Q: What does rev-vdW-DF2 give for WRu3Si2 in No. 123?
A: The average DOS within approximately ±0.2 eV of the Fermi level is 0.370 states/eV per atom.

Q: What does WC give for KLaNb2O6 in No. 121?
A: The average DOS within approximately ±0.2 eV of the Fermi level is 0.287 states/eV per atom.